Calculated properties

With r2SCAN + spin-orbit coupling, we obtain for n-type carriers in Li$_4$(OH)$_3$Cl [P2$_1$/m] a thermopower S with 1e+18 carriers/cm³ at 600 K of -520 μV K⁻¹, a thermopower S with 1e+19 carriers/cm³ at 600 K of -324 μV K⁻¹ and a thermopower S with 1e+20 carriers/cm³ at 600 K of -144 μV K⁻¹.